First-principles data

La6RhZn5 (Immm) by r²SCAN => bare conduction-electron plasma energy Ep 2.95 eV, smallest eigenvalue of the unscreened plasma frequency tensor 2.76 eV, lowest plasmon energy 11.59 eV, localised surface plasmon Q factor (−ε1/ε2) for 633 nm light 0.11, αs (opaque sample) 38 %, daylight transmittance of a 10 nm film 22 %
Ti4VCo2B12 (Immm) by r²SCAN => shear modulus 243 GPa, E-modulus 563 GPa
Co3FeNbTe4 (Cm) by r²SCAN => magnetic moment per atom 0.00 μ_B/atom
Ba6Mg5In (Immm) by r²SCAN => In-site Vzz -1.65 ×10²¹ V/m², In-site field-gradient asymmetry parameter 0.88, magnitude of e²qQ/h at the In site 30.8 MHz, In NQR frequency ν_NQR (highest line) 4.80 MHz